DFT results

Crystal  Symmetry  Method  Volume [Å³ per atom]
Au4Mn  I4/m  r2SCAN  17
CuCo6Ta  P4/mmm  MACE-MPA-0 (machine-learned potential)  12